First-principles data

[r2SCAN+rVV10] TlCu4Br5 in P-4m2, No. 115: volume of the unit cell = 238.3 Å³, number of atoms in the cell = 10
[rVV10] alpha-SnSe in Pnma: unit cell volume = 230.8 Å³, number of atoms in the cell = 8, volume per atom = 28.85 Å³
[DFT-PBEsol] AuSi2P3 in Imm2, No. 44: unit cell volume = 227.0 Å³, number of atoms in the cell = 12
[DFT-r2SCAN] KHg2NbMo2Te2Se4 in Cm: unit cell volume (24 atoms) = 601.2 Å³
[DFT-PBE] In5P2As3 in Imm2, No. 44: cell volume V = 565.9 Å³, number of formula units Z = 2
[MS-B86bl] MgHg2O3 in P3m1: volume of the conventional unit cell = 95.51 Å³, number of atoms in the cell = 6
[PET-OMat-S (machine-learned potential)] PtRh4Au4 in I4/mmm, No. 139: unit cell volume = 287.0 Å³, number of formula units Z = 2
[revPBE+D3] LuFe2O4 in R-3m, No. 166 (remark: D3 may have made this false): unit-cell volume (hexagonal axes, Z = 3) = 255.2 Å³
[bond-order (force field)] zinc-blende gallium(III) arsenide in F-43m, No. 216: unit cell volume (8 atoms) = 181.7 Å³
[DFT-r2SCAN] Ni2PdP in Cmcm: volume of the conventional unit cell (16 atoms) = 189.3 Å³, volume per atom = 11.83 Å³
[DFT-PBEsol] Fe3Ir4Si in I4/mmm, No. 139 (remark: not the ground state): conventional cell volume (16 atoms) = 204.7 Å³
[DFT-PBE] K2VSe3 in Cmc21: unit cell volume = 727.7 Å³, number of formula units Z = 4
[DFT-r2SCAN] UCuP2 in P4/nmm, No. 129: unit-cell volume = 136.8 Å³, number of formula units Z = 2
[r2SCAN+rVV10] Cu4Se3S in P63/mmc, No. 194: conventional cell volume (48 atoms) = 896.6 Å³
[DFT-r2SCAN] Rb2WO2F4 in P-1, No. 2: volume of the conventional unit cell = 302.0 Å³, number of formula units Z = 2
[vdW-DF-cx] Ba3O(OH)4 in R-3m, No. 166: unit cell volume (hexagonal axes) = 568.4 Å³, number of formula units Z = 3
[r2SCAN+rVV10] CsGaCl3 in P-1: unit cell volume (Z = 2) = 311.4 Å³
[DFT-r2SCAN] SrCrTeO6 in P312, No. 149: cell volume (Z = 1) = 122.4 Å³, volume per atom = 13.60 Å³
[r2SCAN+U] MgNi2F6 in P-31m, No. 162: volume of the unit cell (Z = 1) = 97.65 Å³, volume per atom = 10.85 Å³
[DFT-PBEsol] Al2TaC2 in C2/c, No. 15: volume of the unit cell (Z = 4) = 232.9 Å³, volume per atom = 11.65 Å³
[r2SCAN+rVV10] SeS7 in C2/c, No. 15: unit cell volume = 1651 Å³, number of formula units Z = 8
[PET-OMAD-S (machine-learned potential)] Pb2SrCl6 in I4/mmm, No. 139: cell volume (Z = 2) = 572.5 Å³
[PET-OMAD-S (machine-learned potential)] La2PtAlPb2 in Imm2, No. 44: cell volume V (Z = 2) = 326.4 Å³
[SevenNet-0 (machine-learned potential)] ilmenite-type magnesium metagermanate: cell volume V (hexagonal axes, 30 atoms) = 303.1 Å³